Compound & Space group & Theory & Conventional cell volume (hexagonal axes, 30 atoms) [Å³] \\
\hline
Ca$_{2}$GaTaO$_{6}$ & R-3, rhombohedral & r2SCAN & 346.2 \\